Simulation summary

formula  space group  theory  result
cubic potassium cadmium fluoride  -  DFT-PBEsol  volume of the conventional unit cell 84.68 Å³; number of atoms in the cell 5
AgBrCl  P21/m  HSE06+D3(BJ)  volume of the conventional unit cell 149.9 Å³; number of formula units Z 2; volume per atom 24.98 Å³
bismuth(III) sulfide (Bi2S3)  C2/c, monoclinic  r²SCAN+D3(BJ)  volume of the conventional unit cell (20 atoms) 546.9 Å³
FeCo4  I4/m  DFT (r2SCAN)  volume of the conventional unit cell (10 atoms) 110.1 Å³; volume per atom 11.01 Å³